First-principles data

Compound & Space group & Case & Functional & Remark & Result & measured \\
\hline
Na3TbDy2O6 & C2/m & - & r2SCAN & - & electron effective mass m$_{n}$* (density of states) 0.44 m0; N$_{c}$ at 300 K 7.2e+18 cm^-3; ΔE to next CB 1.39 eV; m$_{h}$* 3.0 m0; hole density-of-states effective mass 9.0 m0; effective density of states for holes at T = 300 K 6.7e+20 cm^-3 & - \\
FeB & Pnma & lattice parameters set to VB values & PET-OMat-S (machine-learned potential) & without LO-TO splitting & maximum zone-center phonon frequency (no LO-TO splitting) 721 cm^-1 & - \\
Ga$_{4}$CO$_{4}$ & Cmc2$_{1}$ & - & r2SCAN & - & rms displacement of Ga along the a axis at 298 K 0.066 angstrom; Ga rms displacement from equilibrium along b, ⟨u_b²⟩^(1/2), at 298 K 0.074 angstrom; square root of the c-axis mean-square displacement (MSD) of Ga at 298 K 0.071 angstrom; rms displacement of C along the a axis at 298 K 0.067 angstrom; C rms displacement from equilibrium along b, ⟨u_b²⟩^(1/2), at 298 K 0.076 angstrom; square root of the c-axis mean-square displacement (MSD) of C at 298 K 0.070 angstrom & - \\
Ni$_{6}$Ir & C2/m & - & r2SCAN & - & magnetization M 0.77 Bohr magnetons per atom & - \\
DyNiSi$_{2}$ & Cmcm & - & r2SCAN & - & volume per atom 16.0 Å^3/atom & - \\
BaYMgNbO6 & P1 & - & r2SCAN & signs depend on the cell's orientation & piezoelectric strain constant d31 2.8 pC/N; piezoelectric strain constant d32 -1.1 pC/N; piezoelectric strain constant d33 -5.1 pC/N; piezoelectric strain constant d34 4.6 pC/N; piezoelectric strain constant d35 0.1 pC/N; piezoelectric strain constant d36 -0.9 pC/N & - \\
K$_{2}$HgSiSe$_{4}$ & I-42m & - & PBEsol & - & lowest Γ-point phonon frequency excluding acoustic modes (imaginary reported as negative) 37.04 cm^-1 & - \\
Hf on AlGaSb2(001) & - & - & r2SCAN with HSE06 band edges & this method failed a lab check: a barrier's change between two contacts on one III–V crystal; this method failed a lab check: a barrier's change between two nitrides or other such compounds on Si or Ge & E$_{c}$ − E$_{F}$ at the interface 0.50 eV & - \\
YNi$_{3}$Cu$_{9}$ & C2/m & - & r2SCAN & - & formation energy from the elements -0.09 eV atom⁻¹ & - \\
ordered Mg$_{0.5}$Cd$_{0.5}$S & - & slab model of the (010) surface, approx. thickness 13 Å, Zn instead of the outermost Mg & HISS & - & calculated energy band gap 1.62 eV & - \\
ordered KNa$_{0.5}$Li$_{0.5}$Te & P-4m2 & - & PBEsol on HSE06 bands + SOC & - & orientation-averaged electron mobility at 300 K 91.25 cm²/(V s); μ$_{n}$ (⊥ c, T = 300 K) 89.94 cm²/(V s); c-axis component of the electron mobility tensor at 300 K 93.86 cm²/(V s) & - \\
KPt$_{5}$Ge$_{2}$ & Immm & - & r2SCAN & - & density of states at the Fermi level with spin-orbit coupling 0.38 per eV per atom & - \\
film of Al(110) on LaCuOS(102), coincidence cell 3 & - & - & r2SCAN+rVV10 & this method failed a lab check: work of separation & ideal work of separation (W$_{sep}$) 1.57 J m-2 & - \\
SrAu$_{2}$InAl & P4/nmm & - & r2SCAN & - & real dielectric function ε$_{1}$(633 nm) -17; imaginary relative permittivity (2nk) at 633 nm 18 & - \\
BN & Pm & temperature: 300, grain: 20 & Boltzmann equation in r2SCAN & relaxed again to a c axis 11% shorter than its try's & direction-averaged lattice contribution to the thermal conductivity at 300 K from Boltzmann transport theory at the r2SCAN level 73.02 W m⁻¹ K⁻¹; mean fractional phonon linewidth at T = 300 K from r²SCAN Boltzmann transport calculations 0.50 %; coherence fraction κ$_{C}$/(κ$_{P}$ + κ$_{C}$) at 300 K from r2SCAN BTE calculations 3.00 %; average lattice thermal conductivity at 300 K for a grain size of 20 nm (r2SCAN) 26.1 W m⁻¹ K⁻¹ & BN (cubic, F-43m): thermal conductivity 6 W/(cm K) (300 K) \\
Sr$_{2}$LaIn$_{3}$ & Cmmm & - & r2SCAN & - & real dielectric function ε$_{1}$(633 nm) -9.1; imaginary relative permittivity (2nk) at 633 nm 21 & - \\